Computed values

According to r2SCAN+rVV10, TcTlO4Cl2 (space group Fmm2, no. 42) has a total magnetic moment of 0.00 μB/formula unit.

At the r2SCAN level, YI (space group P-6m2, no. 187) shows a total magnetic moment of 0.00 μB/formula unit.

At the r2SCAN+rVV10 level, KCuGaF6 (space group P4/nmm) shows a total magnetic moment of 0.00 μB/formula unit.

At the r2SCAN level, Ca4P2O (space group I4/mmm, no. 139) shows a total magnetic moment of 0.00 μB/formula unit.

At the PBE level, AlNiFeMn (space group F-43m, no. 216) shows a total magnetic moment of 3.96 μB/formula unit.

At the PBE level, FePt (space group I41/amd, no. 141) shows a total magnetic moment of 3.25 μB/formula unit.

At the r2SCAN level, RhYSi (space group P-62m, no. 189) shows a total magnetic moment of 0.00 μB/formula unit.

According to r2SCAN, IrHfBa2O6 (space group Fm-3m, no. 225) has a total magnetic moment of 1.0 μB/formula unit.

According to r2SCAN, Li5HO2 (space group Imm2, no. 44) has a total magnetic moment of 0.00 μB/formula unit.

According to r2SCAN, Co6Nb3Ta4 (space group R-3m, no. 166) has a total magnetic moment of 0.00 μB/formula unit.

At the HSE06 level, AlAuI4 (space group I-4, no. 82) shows a total magnetic moment of 0.00 μB/formula unit.

According to r2SCAN+U, VTiMnO4 (space group P4122, no. 91) has a total magnetic moment of 0.00 μB/formula unit.

According to r2SCAN+U, FeGa2TeO8 (space group Cmmm) has a total magnetic moment of 0.00 μB/formula unit.

According to LDA, Sn3CuO4 (space group P4mm) has a total magnetic moment of 0.00 μB/formula unit.

According to r2SCAN, MnAsS (space group P21/c, no. 14) has a total magnetic moment of 0.00 μB/formula unit.

According to r2SCAN, PtK2Se2 (space group Immm, no. 71) has a total magnetic moment of 0.00 μB/formula unit.

According to r2SCAN, LiI·H2O (space group Imma, no. 74) has a total magnetic moment of 0.00 μB/formula unit.

According to r2SCAN, AlCuCo (space group F-43m, no. 216) (remark: another spin order may be lower) has a total magnetic moment of 1.48 μB/formula unit.

At the AM05 level, FeB2 (space group P6/mmm, no. 191) shows a total magnetic moment of 0.59 μB/formula unit.

At the r2SCAN level, Ba2AlGe (space group Amm2) shows a total magnetic moment of 0.8 μB/formula unit.

According to PBE, NiFe3P (space group Pm-3m, no. 221) (remark: another spin order may be lower) has a total magnetic moment of 7.14 μB/formula unit.

According to PBE, Zr2PTe2 (space group R-3m, no. 166) has a total magnetic moment of 0.00 μB/formula unit.

At the r2SCAN level, Ca3SrN6 (space group Cm, no. 8) shows a total magnetic moment of 0.00 μB/formula unit.

At the r2SCAN+U level, Ta2SnCoO8 (space group Cmmm, no. 65) shows a total magnetic moment of 0.00 μB/formula unit.